First-principles data

With r²SCAN, we obtain for HoWB4 [Pbam] a vibrational Helmholtz free energy at 50 K of 87 meV/atom, a vibrational Helmholtz free energy at 100 K of 86 meV/atom, a vibrational Helmholtz free energy at 200 K of 79 meV/atom, a vibrational Helmholtz free energy at 298 K of 66 meV/atom, a vibrational Helmholtz free energy at 600 K of -4 meV/atom and a vibrational Helmholtz free energy at 1000 K of -149 meV/atom.